Simulation summary

Calculations on Sc4AuAlC2 (space group P-6m2, hexagonal) with r2SCAN yield a shear modulus of 50.9 GPa, a Young's modulus of 131 GPa, a Poisson ratio of 0.28, a density of 5.17 g/cm³, a hydrostatic bulk modulus of 99.6 GPa and a universal anisotropy index of 0.08. With HSE06, we obtain for Ca6In2O (space group Fm-3m, cubic) a sizes of the largest moments within atomic spheres (In) of 0.11 μB. Calculations on SrCaSe4 (space group C2/m) with PBEsol+D3(BJ) yield a density of states within about 0.2 eV of the Fermi level of 0.441 states/eV per atom. With r2SCAN + SOC, we obtain for holes in Sr3Al2WO9 (space group P-3m1) a highest power factor over relaxation time (300 K) of 20 ×10¹⁰ W/(m K² s), a highest power factor over relaxation time (600 K) of 51 ×10¹⁰ W/(m K² s) and a highest power factor over relaxation time (900 K) of 69 ×10¹⁰ W/(m K² s).